Computed values

compound & space group & functional & misfit strain for the best symmetry-preserving match to Fe(001) [%] & minimum coincidence cell area A$_{min}$ on Fe(001) (misfit ≤ 2%) [Å²] & ε$_{misfit}$ for the best simple lattice match to Fe(001) without symmetry breaking [%] & ε$_{misfit}$ on Fe(001) (best simple lattice match) [%] \\
\hline
Ca2MgMn2As2O2 & I4/mmm & DFT (r2SCAN) & 1.2 & 16 & 1.2 & 1.2 \\